First-principles data

## Ba2PbSc4O9 in R-3m
DFT (LDA) results
remark: doubtful: it includes the strain energy of another functional's geometry
energy of mixing from Ba3Sc4O9 and Pb3Sc4O9 in the R-3m structure: 25.00 meV/atom